Calculated properties

1. triclinic Y2CuS2O14Te2 (P-1): DFT (r2SCAN) C24 -0.6 GPa, C25 -5.7 GPa, C26 -1.8 GPa, C34 -0.6 GPa, C35 -3.9 GPa, C36 12.3 GPa
2. Pd3Al (I4/mmm): vdW-DF near-Fermi-level density of states (DOS, window half-width ≈ 0.2 eV) 0.411 states/eV per atom, average band velocity magnitude at EF 6.123 10⁵ m/s
3. tetragonal GaRu3Cr2 (P4/mmm): DFT (PBEsol) ρ 10.24 g/cc, mean distance to the closest neighbouring atom 2.539 Å, unit cell dimension a 2.920 Å, lattice constant c 9.068 Å, Ga-site bond length averaged over the 14 nearest neighbours 2.743 Å
4. rhombohedral ordered AgGa0.5Al0.5 (R3m): DFT (r2SCAN) dNN(Ag–Al) 2.76 Å, dNN(Ag–Ga) 2.85 Å